We ran GGA-PBE on GaYN<sub>2</sub> in No. 156 and found that its volume of the unit cell is 181.1 Å³ and its number of atoms in the cell is 12.

We ran PBE+U on Cs<sub>2</sub>KCo<sub>2</sub>F<sub>9</sub> in No. 194 and found that its volume of the unit cell (28 atoms) is 505.7 Å³ and its volume per atom is 18.06 Å³.

We ran r²SCAN on Ta<sub>3</sub>Sn in No. 123 and found that its volume of the unit cell is 74.12 Å³ and its number of atoms in the cell is 4.

When Hf<sub>2</sub>Ti<sub>3</sub>Mn in No. 166 is calculated with HSE, the volume of the unit cell (hexagonal axes) is 312.7 Å³ and the number of atoms in the cell is 18.

When LiBe4N3 in P21 is calculated with r²SCAN, the volume of the unit cell (Z = 2) is 118.7 Å³.

When TiGeO<sub>4</sub> in No. 216 is calculated with r2SCAN+rVV10, the volume of the unit cell is 539.4 Å³, the number of formula units Z is 4 and the volume per atom is 22.47 Å³.

When C15 Laves phase CeIr<sub>2</sub> is calculated with LDA, the volume of the unit cell (24 atoms) is 418.8 Å³.

When SiAsH in No. 160 is calculated with PET-OMAD-S+D3(BJ) (machine-learned potential) (remark: doubtful: it relaxed to a cell whose proportions differ from the given one's by over 8%), the volume of the unit cell (hexagonal axes) is 153.7 Å³ and the number of atoms in the cell is 9.

When wurtzite CdTe in No. 186 is calculated with GGA-PBE, the volume of the unit cell (4 atoms) is 145.7 Å³.

We ran r²SCAN on MnZn2 in P6/mmm and found that its volume of the unit cell (Z = 1) is 43.02 Å³.

When MgRh<sub>2</sub>Sn in No. 225 is calculated with GGA-PBE, the volume of the unit cell is 255.2 Å³, the number of formula units Z is 4 and the volume per atom is 15.95 Å³.

When Hf2Pt2AlBi in I-42d is calculated with r²SCAN, the volume of the unit cell is 506.9 Å³, the number of formula units Z is 4 and the volume per atom is 21.12 Å³.

We ran r2SCAN+rVV10 on KTl<sub>2</sub>NbS<sub>4</sub> in No. 31 and found that its volume of the unit cell (16 atoms) is 502.1 Å³.

We ran PET-OMAD-S (machine-learned potential) on MgHgBeS<sub>3</sub> in No. 44 and found that its volume of the unit cell (Z = 2) is 242.4 Å³.

When LaAgZnAs<sub>2</sub> in No. 156 is calculated with GGA-PBEsol, the volume of the unit cell is 110.0 Å³ and the number of formula units Z is 1.

We ran BLYP on Ni<sub>2</sub>AuSn in No. 225 and found that its volume of the unit cell is 255.2 Å³ and its number of atoms in the cell is 16.

When 2H-Si<sub>0.5</sub>Ge<sub>0.5</sub> is calculated with GFN1-xTB (tight binding), the volume of the unit cell is 92.64 Å³ and the number of atoms in the cell is 4.

When CuAu-ordered Ga2AsP in P-4m2 is calculated with GFN1-xTB (tight binding), the volume of the unit cell is 92.68 Å³ and the number of formula units Z is 1.

When YInN<sub>2</sub> in No. 123 is calculated with GGA-PBE, the volume of the unit cell is 56.61 Å³, the number of atoms in the cell is 4 and the volume per atom is 14.15 Å³.

We ran GGA-PBE on RuFe<sub>2</sub>Ni in No. 123 (remark: doubtful) and found that its volume of the unit cell (4 atoms) is 49.31 Å³.

We ran r2SCAN+rVV10 on MgGa<sub>2</sub>Te<sub>2</sub>S<sub>2</sub> in No. 166 and found that its volume of the unit cell (hexagonal axes) is 544.3 Å³ and its number of atoms in the cell is 21.

When Ti3Cu in P4/mmm is calculated with GGA-PBEsol, the volume of the unit cell is 60.83 Å³ and the number of formula units Z is 1.

We ran HSE on VMnAl2 in P4/mmm (remark: doubtful) and found that its volume of the unit cell is 57.85 Å³ and its number of atoms in the cell is 4.

When Ba<sub>3</sub>Ca<sub>2</sub>O<sub>5</sub> in No. 8 is calculated with r²SCAN, the volume of the unit cell is 733.2 Å³, the number of formula units Z is 4 and the volume per atom is 18.33 Å³.

When Mn<sub>2</sub>CoGa in No. 216 is calculated with rSCAN, the volume of the unit cell is 203.6 Å³ and the number of formula units Z is 4.

We ran PET-OMat-S (machine-learned potential) on Ca<sub>2</sub>Pt<sub>2</sub>Cd in No. 71 and found that its volume of the unit cell (Z = 2) is 228.8 Å³ and its volume per atom is 22.88 Å³.

We ran GGA-PBEsol on Ag<sub>2</sub>HgSiOTe<sub>3</sub> in No. 8 and found that its volume of the unit cell (Z = 2) is 438.2 Å³.

We ran r²SCAN on CaAgAs in No. 186 and found that its volume of the unit cell is 132.7 Å³ and its number of atoms in the cell is 6.

We ran HISS on La<sub>2</sub>W<sub>4</sub>PbSiGe<sub>2</sub>C<sub>2</sub> in No. 107 and found that its volume of the unit cell is 414.5 Å³, its number of formula units Z is 2 and its volume per atom is 17.27 Å³.

We ran r²SCAN on Ni5Cu in Amm2 and found that its volume of the unit cell (Z = 2) is 128.2 Å³.

When PdB in No. 139 is calculated with TPSS, the volume of the unit cell is 108.0 Å³, the number of atoms in the cell is 8 and the volume per atom is 13.50 Å³.

When Au is calculated with r²SCAN, the volume of the unit cell (4 atoms) is 71.20 Å³.